DFT results

BeAl2Si2C4 in #194 by hybrid DFT (HSE06) => unit cell volume 182.0 Å³, number of atoms in the cell 18, volume per atom 10.11 Å³
UAsTe in #139 by DFT (PBEsol) => unit cell volume (12 atoms) 282.8 Å³
SnGeC14 in #115 by DFT (r2SCAN) => unit cell volume 122.6 Å³, number of formula units Z 1
Mg2Sb2O7 in #12 by DFT (r2SCAN) => volume of the unit cell (Z = 2) 299.5 Å³
Zn6Hg2S6TeSe in #44 by hybrid DFT (HSE06) => cell volume V (32 atoms) 730.9 Å³
MoSn3S6Se2 in #12 by PET-OMat-S (machine-learned potential) => unit cell volume 604.1 Å³, number of atoms in the cell 24
MgTi2TaO6 in R3 by PET-OMat-S (machine-learned potential) => unit cell volume (hexagonal axes) 327.9 Å³, number of atoms in the cell 30
Ni-Au-Cu-Sn compound NiAuCu2Sn8 in #139 by N12 => volume of the unit cell 532.0 Å³, number of formula units Z 2, volume per atom 22.17 Å³
CaMgC2N4 in #10 by PET-OMAD-S (machine-learned potential) => volume of the unit cell 99.53 Å³, number of formula units Z 1
ScFe2B2 (scandium iron boride) in #65 by DFT (r2SCAN) => cell volume V 105.1 Å³, number of formula units Z 2
Gd-Cd-Sn compound GdCd2Sn in #139 by DFT (r2SCAN) => unit-cell volume 201.2 Å³, number of formula units Z 2, volume per atom 25.15 Å³
orthorhombic MnP in Pnma by DFT (PBE) => conventional cell volume 96.49 Å³, number of formula units Z 4, volume per atom 12.06 Å³
FeN2 (iron nitride) in #58 by PET-OMat-S (machine-learned potential) => unit cell volume (6 atoms) 45.91 Å³, volume per atom 7.652 Å³
Tl2GeBr4 in C2/m by r2SCAN+rVV10 => unit-cell volume (14 atoms) 432.3 Å³, volume per atom 30.88 Å³
MgHgSe2 (magnesium mercury selenide) in #122 by HISS+SOC => unit cell volume 436.6 Å³, number of formula units Z 4
GaN (gallium nitride) in #187 by optB88-vdW => conventional cell volume (4 atoms) 55.18 Å³
CaAu2F12 (calcium gold fluoride) in #115 by r2SCAN+rVV10 => unit cell volume 233.8 Å³, number of formula units Z 1
YAlO3 perovskite by hybrid DFT (HSE06) => unit-cell volume 202.6 Å³, number of formula units Z 4
Be3ZnSeTe3 in #6 by HISS+SOC => unit cell volume 179.3 Å³, number of formula units Z 1, volume per atom 22.42 Å³
BaCuSi2P3 in #11 by r2SCAN+rVV10 => unit-cell volume 299.2 Å³, number of formula units Z 2, volume per atom 21.37 Å³
Ra3CdNb2O9 in P-3m1 by DFT (r2SCAN) => unit cell volume (Z = 1) 225.9 Å³
fcc Ir in Fm-3m by r2SCAN+rVV10 => volume of the conventional unit cell 56.37 Å³, number of atoms in the cell 4
InAuB2C2 in P-3m1 by rev-vdW-DF2 => volume of the unit cell 69.39 Å³, number of formula units Z 1, volume per atom 11.56 Å³
Cd2PAt in #122 by r2SCAN-L => cell volume (16 atoms) 538.1 Å³
BaCuYSe3 (barium copper yttrium selenide) in #11 by PET-MAD-S 1.6 (machine-learned potential) => cell volume V (12 atoms) 326.1 Å³
Ca2TiPbO6 (calcium titanium lead oxide) in #123 by DFT (PBEsol) => volume of the unit cell 131.0 Å³, number of formula units Z 1
ScO (scandium oxide) in #194 by PET-OMat-S (machine-learned potential) => unit cell volume (4 atoms) 45.24 Å³
Tl2SCl4Br2 in I4/mmm by DFT-LDA => volume of the unit cell 438.8 Å³, number of formula units Z 2
Sn2Pb3Si3 (tin lead silicide) in #160 by SCAN => volume of the conventional unit cell (hexagonal axes, Z = 3) 750.6 Å³
Ta-W-Nb-Mo compound Ta3W6NbMo2 in #71 by hybrid DFT (HSE06) => volume of the unit cell (24 atoms) 391.4 Å³
TiWN2 in P-6m2 by DFT (r2SCAN) => cell volume V 39.64 Å³, number of formula units Z 1
anatase-type ZrO2 in #141 by CHGNet 0.3.0 (machine-learned potential) => unit cell volume 178.8 Å³, number of atoms in the cell 12, volume per atom 14.90 Å³